Formula; Symmetry; Case; Functional; Cleavage energy [J/m2]
ReMoS4; Pc, #7; atomically thin sheet, 2L; r2SCAN+D3(BJ); 0.48
ReMoS3Se; Cm, #8; atomically thin sheet, 1L nanosheet; rVV10; 0.51